Computed values

tetragonal Al2SbP (space group I-42d) by strained cells' levels (r2SCAN, without spin-orbit coupling) => holes' deformation potential 1.9 eV
rhombohedral La3Au3BiSb3 (space group R3c), temperature: 900, bands: hse06, carriers: holes, doping: 19 by strained cells' levels (r2SCAN, without spin-orbit coupling) => holes' deformation potential 1.0 eV
monoclinic Hg2Zn2TeS3 (space group C2) by strained cells' levels (r2SCAN, without spin-orbit coupling) => holes' deformation potential 2.8 eV